| Crystal | Space group | Theory | DOS at EF [per eV per atom] |
|---|---|---|---|
| YbGa4 | C2/m | r²SCAN | 0.24 |
| ordered TaW0.8Mo0.2 | P4/mmm | r²SCAN | 0.74 |
| Y3AuS | Pnma | r2SCAN+rVV10 | 0.43 |
| SrCaLa2S4 | P2/m | r2SCAN+rVV10 | 0.41 |
| Y2Rh3CuSi4 | P-4m2 | r²SCAN | 0.51 |
| LaMg8 | I4/mmm | r²SCAN | 0.30 |
| Cs5Rb2Au5 | C2/m | r²SCAN | 0.63 |
| CaFe2As2 | I4/mmm | r²SCAN | 0.11 |